Simulation summary

When Sr2Zn6Sn3 in P-62m is calculated with r²SCAN, the mean Bader basin volume (Sr) is 20.2 Å³, the mean Bader basin volume (Zn) is 19.7 Å³ and the mean Bader basin volume (Sn) is 31.5 Å³.

We ran r²SCAN+U on Br4Cs2NpO2 in #12 and found that its mean Bader basin volume (Cs) is 40.0 Å³, its mean Bader basin volume (Np) is 16.7 Å³, its mean Bader basin volume (O) is 20.3 Å³ and its mean Bader basin volume (Br) is 40.9 Å³.

When GeHoSn in #63 is calculated with r²SCAN, the mean Bader basin volume (Ho) is 17.3 Å³, the mean Bader basin volume (Sn) is 27.5 Å³ and the mean Bader basin volume (Ge) is 25.2 Å³.

When ordered Ba0.5Sr1.5Si in #26 is calculated with r²SCAN, the mean Bader basin volume (Ba) is 32.4 Å³, the mean Bader basin volume (Sr) is 23.3 Å³ and the mean Bader basin volume (Si) is 53.2 Å³.

When AuPt2Zr2 in #127 is calculated with r²SCAN, the mean Bader basin volume (Zr) is 13.0 Å³, the mean Bader basin volume (Pt) is 22.3 Å³ and the mean Bader basin volume (Au) is 23.5 Å³.

When AuMg2Zn3 in #69 is calculated with r²SCAN, the mean Bader basin volume (Mg) is 6.1 Å³, the mean Bader basin volume (Au) is 29.4 Å³ and the mean Bader basin volume (Zn) is 19.6 Å³.

When Bi4CaLa3 in #221 is calculated with r²SCAN+rVV10, the mean Bader basin volume (Ca) is 15.9 Å³, the mean Bader basin volume (La) is 25.2 Å³ and the mean Bader basin volume (Bi) is 48.9 Å³.

When Ga3La2Pt in #25 is calculated with r²SCAN, the mean Bader basin volume (La) is 23.0 Å³, the mean Bader basin volume (Pt) is 28.2 Å³ and the mean Bader basin volume (Ga) is 22.3 Å³.

We ran r²SCAN+rVV10 on Cl8I3Sb in #2 and found that its mean Bader basin volume (Sb) is 12.4 Å³, its mean Bader basin volume (I) is 37.2 Å³ and its mean Bader basin volume (Cl) is 30.3 Å³.

We ran r²SCAN on Ti4Zn2In3 in C2/m and found that its mean Bader basin volume (Ti) is 13.7 Å³, its mean Bader basin volume (Zn) is 19.0 Å³ and its mean Bader basin volume (In) is 23.4 Å³.

When HfTi2Pd9 in P4/mmm is calculated with r²SCAN, the mean Bader basin volume (Hf) is 12.3 Å³, the mean Bader basin volume (Ti) is 9.7 Å³ and the mean Bader basin volume (Pd) is 16.6 Å³.

When In(IO3)3 in R-3 is calculated with r²SCAN+rVV10, the mean Bader basin volume (In) is 11.4 Å³, the mean Bader basin volume (I) is 16.3 Å³ and the mean Bader basin volume (O) is 14.5 Å³.